Formula; Space group; Functional; Result
Cu3Al; No. 123; r2SCAN; "energy above hull 52 meV/atom; cohesive energy 3.97 eV/atom; states at Fermi level 0.27 per eV per atom; unenhanced Sommerfeld coefficient 2.52 mJ/(mol K²); density 7.45 g/cm³"
elpasolite Cs2NaInCl6; -; r2SCAN+rVV10; "vibrational entropy (50 K) 78 J/(mol K); vibrational entropy (100 K) 184 J/(mol K); vibrational entropy (200 K) 329 J/(mol K); vibrational entropy (298 K) 422 J/(mol K); vibrational entropy (600 K) 593 J/(mol K); vibrational entropy (1000 K) 719 J/(mol K)"
Na6O(CO3)2; No. 148; r2SCAN, harmonic; "ratio of the lowest phonon gap's upper edge to its lower (1 if there is no gap) by r2SCAN 1.11; zero-point energy by r2SCAN 77.7 meV per atom; vibrational entropy at 298 K by r2SCAN 352 J/(mol K)"
Cs4Ag3CuF12; No. 229; r2SCAN; "energy above hull 0.0 meV/atom; cohesive energy 3.46 eV/atom; states at Fermi level 0.13 per eV per atom; unenhanced Sommerfeld coefficient 6.0 mJ/(mol K²); density 5.64 g/cm³"